Simulation summary

Crystal & Theory & Electron drift velocity at 100 kV/cm [10⁷ cm/s] \\
\hline
defect chalcopyrite Al$_{2}$HgTe$_{4}$ & ensemble Monte Carlo (on r2SCAN's valleys corrected by HSE06) & 0.81 \\